DFT results

crystal & space group & functional & ΔH$_{f}$ [eV per atom] \\
\hline
F$_{6}$MgRb$_{2}$V & Fm$\bar{3}$m & r2SCAN+U & -3.32 \\
Cr$_{2}$Ir$_{3}$V & Cmmm & DFT-r2SCAN & -0.37 \\